First-principles data

tetragonal Co2 Fe1 N1 Ni1 (space group P4/mmm, tetragonal) was studied in r²SCAN, where its mean Bader charge (Fe) equals 0.76 e, its mean Bader charge (Co) equals 0.44 e, its mean Bader charge (Ni) equals -0.20 e and its mean Bader charge (N) equals -1.44 e.

Within r²SCAN, monoclinic As1 Cu1 Te1 (space group C2/m, monoclinic) is found to have a mean Bader charge (Cu) of 0.23 e, a mean Bader charge (As) of -0.06 e and a mean Bader charge (Te) of -0.17 e.

trigonal B2 F2 O3 Sn1 (space group P31m, trigonal) was studied in r²SCAN, where its mean Bader charge (Sn) equals 1.58 e, its mean Bader charge (B) equals 2.46 e, its mean Bader charge (O) equals -1.58 e and its mean Bader charge (F) equals -0.87 e.

Within r²SCAN+rVV10, C11H13NO4 (space group P-1) is found to have a mean Bader charge (C) of 0.44 e, a mean Bader charge (H) of 0.10 e, a mean Bader charge (O) of -1.19 e and a mean Bader charge (N) of -1.37 e.

Within r²SCAN+rVV10, monoclinic Co1 I2 La4 Pd1 (space group P2/m, monoclinic) is found to have a mean Bader charge (La) of 1.28 e, a mean Bader charge (Co) of -1.77 e, a mean Bader charge (Pd) of -1.71 e and a mean Bader charge (I) of -0.82 e.

Within r²SCAN, orthorhombic Al3 La2 Sn1 (space group Pmm2, orthorhombic) is found to have a mean Bader charge (La) of 1.37 e, a mean Bader charge (Al) of -0.24 e and a mean Bader charge (Sn) of -2.02 e.

monoclinic Ga2 La2 Pd1 (space group C2/m, monoclinic) was studied in r²SCAN, where its mean Bader charge (La) equals 1.26 e, its mean Bader charge (Pd) equals -1.22 e and its mean Bader charge (Ga) equals -0.65 e.

tetragonal Ta3 W4 (space group I4/mmm, tetragonal) was studied in r²SCAN, where its mean Bader charge (Ta) equals 0.49 e and its mean Bader charge (W) equals -0.37 e.